Calculated properties

We ran r2SCAN+rVV10 on Ba3 Bi2 O1 (Pbam) and found that its electron density of states mass is 1.7 m_e, its effective density of conduction states at 300 K is 5.3e+19 per cm³, its distance to the next conduction band is 0.00 eV, its hole mass is 0.64 m_e, its hole density of states mass is 0.93 m_e and its effective density of valence states at 300 K is 2.3e+19 per cm³.

When conduction-band electrons in Mg1 Nb2 O4 (Pbcm) is calculated with HSE06 with spin–orbit coupling, the Seebeck coefficient at 300 K (doping 1e+18 per cm³) is -620 μV/K, the Seebeck coefficient at 300 K (doping 1e+19 per cm³) is -423 μV/K, the Seebeck coefficient at 300 K (doping 1e+20 per cm³) is -238 μV/K and the Seebeck coefficient at 300 K (doping 1e+21 per cm³) is -86 μV/K.

We ran DFT-r2SCAN on InP3 (R-3m) and found that its shear modulus is 27.5 GPa, its Young's modulus is 71.5 GPa, its Poisson ratio is 0.30, its density is 4.23 g/cm³, its hydrostatic bulk modulus is 55.0 GPa and its universal anisotropy index is 1.6.

When C9H15NO3 (P21) is calculated with r2SCAN+rVV10, the field gradient Vzz (N) is -7.76 ×10²¹ V/m², the field gradient's asymmetry (N) is 0.18, the quadrupole coupling size (N) is 3.84 MHz and the highest NQR line (N) is 3.05 MHz.

We ran DFT-PBEsol on the (1 0 0) surface of Co1 Mo2 Ni1 (I4/mmm) (3.7 Å thick) and found that its net moment is 0.00 μB/atom.

When the (0 0 1) surface of C4 Hf1 Nb5 (C2/m) (a half layer of Nb termination above Nb and C) is calculated with DFT-r2SCAN, the tensile surface stress averaged over directions is 0.7 N/m.

When Os7 Si6 U4 (Im-3m) is calculated with DFT-r2SCAN, the density is 14.68 g/cm³, the energy above competing phases is 13 meV/atom, the cohesive energy is 6.89 eV/atom and the states at Fermi level is 0.64 per eV per atom.

We ran DFT-r2SCAN on Ir2 Mg2 Zn1 (Immm) and found that its shear modulus is 43.6 GPa, its Young's modulus is 117 GPa, its Poisson ratio is 0.34, its density is 9.80 g/cm³, its hydrostatic bulk modulus is 114 GPa and its universal anisotropy index is 0.87.

When anti-ThCr2Si2-type Ho2BiO2 is calculated with DFT-r2SCAN, the states at the Fermi level is 0.11 per eV per atom.

We ran r2SCAN+U+rVV10 on Cu1 I6 Rb2 V1 (C2) and found that its mean Bader charge (Rb) is 0.85 e, its mean Bader charge (Cu) is 0.41 e, its mean Bader charge (V) is 1.41 e and its mean Bader charge (I) is -0.58 e.

When Ba1 H9 Re1 (Cmcm) is calculated with DFT-r2SCAN, the isochoric specific heat at 298 K is 0.333 J/(g K).

We ran GFN1-xTB (tight binding) on As3 Ga2 In2 Sb1 (P3m1) (at 1 GPa) and found that its lowest optical phonon at the zone centre (negative if imaginary) is -25.46 cm⁻¹.

When polar orthorhombic ZrO2 is calculated with DFT-HSE06, the computed band gap is 5.50 eV. Experimentally, ZrO2 (phase not stated) has a band gap of 5.8 eV.

When conduction-band electrons in H9 In1 N2 O8 P2 (Fdd2) is calculated with HSE06 with spin–orbit coupling, the Seebeck coefficient at 600 K (doping 1e+18 per cm³) is -483 μV/K, the Seebeck coefficient at 600 K (doping 1e+19 per cm³) is -288 μV/K and the Seebeck coefficient at 600 K (doping 1e+20 per cm³) is -117 μV/K.

When C2 Ca1 Fe1 Mn1 (I-4m2) is calculated with DFT-r2SCAN, the quadrupole coupling size (Mn) is 46.7 MHz, the highest NQR line (Mn) is 14.0 MHz, the field gradient Vzz (Fe) is 1.30 ×10²¹ V/m², the field gradient's asymmetry (Fe) is 0.00, the field gradient Vzz (C) is 1.19 ×10²¹ V/m² and the field gradient's asymmetry (C) is 0.43.

When Mg12 O18 Ti1 V5 (C2/m) is calculated with r2SCAN+U, the volume is 9.6 Å³/atom.

We ran DFT-r2SCAN on Ag1 Ni1 S2 (R-3m) and found that its field gradient Vzz (Ag) is -19.2 ×10²¹ V/m², its field gradient's asymmetry (Ag) is 0.00, its field gradient Vzz (Ni) is 2.23 ×10²¹ V/m², its field gradient's asymmetry (Ni) is 0.00, its quadrupole coupling size (Ni) is 8.73 MHz and its highest NQR line (Ni) is 4.37 MHz.

When sternbergite (AgFe2S3) (calculated at 300 K) is calculated with DFT-r2SCAN, the lattice thermal conductivity (a) is 1.8 W/(m K), the lattice thermal conductivity (b) is 1.4 W/(m K) and the lattice thermal conductivity (c) is 0.63 W/(m K).

We ran DFT-r2SCAN on Rh3 Sc1 Zn2 (P-3m1) and found that its electrons per atom (filled shells, Sc 3d) is 1.9, its band centre from the Fermi level (filled shells, Sc 3d) is -2.51 eV, its electrons per atom (filled shells, Rh 4d) is 8.6, its band centre from the Fermi level (filled shells, Rh 4d) is -2.15 eV, its electrons per atom (filled shells, Zn 3d) is 10 and its band centre from the Fermi level (filled shells, Zn 3d) is -6.78 eV.

When the Zn_Li defect in Br4 Li2 Mg1 (Cmmm) (growth conditions most conducive to defect formation) is calculated with r2SCAN with HSE06 band edges, the formation energy with Fermi level in mid gap is 0.68 eV.

When La3Al4 (Immm) is calculated with DFT-r2SCAN, the mean Bader charge (La) is 1.26 e and the mean Bader charge (Al) is -0.95 e.

When Ba1 Ga1 N1 (C2/m) is calculated with r2SCAN+rVV10, the net moment is 0.00 μB/atom.

We ran r2SCAN+rVV10 shifted to the HSE06 gap on C14H19NO2 (P21) and found that its refractive index at long wavelengths is 1.68, its electronic permittivity is 2.81, its refractive index at 589 nm is 1.70, its birefringence at long wavelengths is 0.159, its birefringence at 589 nm is 0.184 and its Abbe number is 36.

We ran DFT-r2SCAN on Al1 Cu2 Y6 (Immm) and found that its interband ε2 (0.5 eV) is 71, its interband ε2 (0.75 eV) is 48, its interband ε2 (1 eV) is 35, its interband ε2 (1.25 eV) is 31, its interband ε2 (1.5 eV) is 26 and its interband ε2 (2 eV) is 15.

When the Sn_C-Ge_C complex in diamond (C) is calculated with DFT-HSE06 (remark: Ge_C–Sn_C(+1) may not be converged), the binding energy (positive if they attract) (Ge_C(0) + Sn_C(0) + h⁺ → Ge_C–Sn_C(+1)) is -2.17 eV.

When Cd1 O4 Sn1 Zn1 (Pmma) is calculated with DFT-PBEsol (remark: doubtful), the static permittivity is 14.3.

When Al9 Fe1 La1 (P63/mmc) is calculated with DFT-r2SCAN, the absorption of a small sphere in water (400 to 700 nm) is 11 μm²/μm³ and the absorption of a small sphere in water (700 to 1350 nm) is 3.1 μm²/μm³.

When HfGeO4 (I41/amd) is calculated with the study of doping limits (r2SCAN, against HSE06's band edges), the p-type doping limit above the valence-band top is 1.42 eV and the n-type doping limit below the conduction-band bottom is 1.12 eV.

We ran r2SCAN+rVV10 with HSE06 band edges on cubic CaTe(100) on top of B1 MgO(100) and found that its valence offset (film less substrate) is 2.18 eV and its conduction offset (film less substrate) is -2.49 eV.

When Li on Sr's site in Sr(SCN)2 (C2/c) is calculated with r2SCAN with HSE06 band edges (remark: further charges may be stable), the zero phonon line (electron capture at charge 0) is 3.69 eV, the relaxation energy (electron capture at charge 0) is 0.96 eV, the emission peak if radiative (electron capture at charge 0) is 2.74 eV and the emission width at 300 K (electron capture at charge 0) is 0.60 eV.

We ran an estimate of Ce³⁺'s light (r2SCAN+U ΔSCF and a learned potential's force constants, scaled to measurement) on B1 Ca1 Cl1 N2 Sr1 (Pnma) and found that its estimated energy of Ce³⁺'s 5d-4f emission is 2.56 eV.

We ran r2SCAN+U on In1 Ni1 O6 Sr3 (C2/c) and found that its energy above hull is 0.0 meV/atom and its density is 5.93 g/cm³.